First-principles data

According to WC, Ag5Li3 (space group P4/mmm) (under 6 GPa pressure) has a V/N of 15 Å^3/atom.
At the r2SCAN level, As6Ca3YZr2 (space group C2/m) shows a Ca 3d projected DOS at the Fermi level (states/eV per Ca atom) of 0.10, an Y 4d projected DOS at the Fermi level (states/eV per Y atom) of 0.11, a Zr 4d projected DOS at the Fermi level (states/eV per Zr atom) of 0.13, an As 4s projected DOS at the Fermi level (states/eV per As atom) of 0.003 and an As 4p projected DOS at the Fermi level (states/eV per As atom) of 0.34.
At the r2SCAN+U level, BiO2W (space group R-3m) shows a volume scaling exponent of the magnetic moment of 0.18 and a B of 141 GPa.
According to r2SCAN, Ca3Pd2 (space group R-3) has a main component V_zz of the EFG tensor at Pd of -6.75 ×10²¹ V/m², a Pd-site field-gradient asymmetry parameter of 0.28, a Pd quadrupolar coupling magnitude of 108 MHz and a highest Pd NQR frequency of 31.8 MHz.
At the r2SCAN level, the 193Ir nuclear gamma resonance (NGR) spectrum of Ir12P7Y2 (space group P-3) shows an average isomer shift relative to Ir metal of -0.85 mm/s.
According to r2SCAN, NiAs-type AlP (space group P63/mmc) (at 8 GPa) has a density of states N(E) averaged over approximately E_F ± 0.2 eV of 0.112 states/eV per atom.
According to r2SCAN+U, a neutral oxygen vacancy in O7SrV3 (space group Pnma) (under oxygen-rich conditions, 8d position at fractional coordinates 0.05, 0.55, 0.74) has a variation of the total magnetic moment of 0.0 μB.
According to r2SCAN, a neutral beryllium vacancy in BeP2 (space group C2/c) (at (0.08, 0.19, 0.08), Wyckoff 8f, μ_Be at the Be-rich limit) has an unrelaxed defect formation energy of 3.44 eV and a variation of the total magnetic moment of 0.0 μB.
According to r2SCAN, BaRhIrAs2 (space group I-4m2) has a compression modulus of 91 GPa.
According to r2SCAN, the (1 0 1) surface of ordered Sr0.5Ca0.5ZnF4 (space group I-4) (top layer F, then Zn, from the bulk band edges) has an E_vac − E_CBM of 2.7 eV.
According to r2SCAN, from the optical spectrum, GeV5 (space group P4_2/mmc) (wavelength: 633, thickness: 10) has a Drude plasma frequency of 2.08 eV.
According to r2SCAN+rVV10 with HSE06 band edges, single-layer PtSe2 on a RuO2 (110) electrode (remark: this method failed a lab check: a barrier's change between two contacts, against spectra) has an n-type Schottky barrier of 1.166 eV and a p-type Schottky barrier of 0.575 eV.
At the r2SCAN+rVV10 level, the (10-11) surface of Ba3Bi3La2 (space group P6_3/mcm) shows a surface energy γ of 0.7 J m-2.
According to HSE06, CdCl6CsV (space group C2) has a calculated energy band gap of 3.1 eV.
According to r2SCAN+rVV10, orthorhombic O5V2 (space group Pmmn) (absolute temperature 300 K) has a median free path of the heat carriers of 15 nm, a κ-weighted median phonon speed of 3.3 km s⁻¹ and a median phonon lifetime (heat-carrying modes) of 4.6 ps.
According to r2SCAN+rVV10 with HSE06 band edges, a sulfur vacancy in Mo2S4Se2W (space group P3m1) (Wyckoff position 1b at (1/3, 2/3, 0.42)) has a spectral width of the emission at T = 300 K (h⁺ capture, initial q = -1) of 0.16 eV.
According to r2SCAN+rVV10, CsSb4O6Br (space group P6/mmm) has an in-plane (ab) electron effective mass of 0.60 m0 and an effective mass of electrons along the crystallographic c axis of 2.7 m0.
According to r2SCAN, the (1 1 0) surface of Ag4Au4F32K5Tb (space group P4) (remark: may be polar) has a surface energy γ of 0.3 J m-2.
According to r2SCAN, MoTi2 (space group I4/mmm) (remark: the magnetic order is undecided) has a magnetic moment per atom of 0.3 Bohr magnetons per atom.
At the r2SCAN level, Al15Cu2La5Pt3 (space group I4mm) shows a compression modulus of 92 GPa.
According to r2SCAN (on a learned potential's structures, which DFT didn't relax again where its forces were small, with any size correction from that potential's own relaxations), Al5O12Yb3 (space group Ia-3d) has a copper interstitial migration energy along the most favorable pathway of 0.358 eV.
According to r2SCAN+rVV10, a-Zn0.61Ga0.22In0.17O1.2 (remark: a learned potential made the glass) has a density (d) of 5.777 g/cm³, a Young modulus of 100.131 GPa, an average cation coordination number of 4.467, an average bond length of 2.001 Å and a formation energy E_f of -1.703 eV/atom.
According to r2SCAN, AuCu2Zn2 (space group C2/m) has an intensity reflection coefficient at 450 nm of 54 %, an intensity reflection coefficient at 550 nm of 67 %, an intensity reflection coefficient at 633 nm of 87 % and an intensity reflection coefficient at 650 nm of 88 %.
At the r2SCAN+rVV10 level, KPdUSe3 (space group Cmcm) shows an effective electron mass in the a direction of 1.3 m0, an effective mass of electrons along the crystallographic c axis of 6.3 m0 and an electron effective mass along the b axis of 17 m0.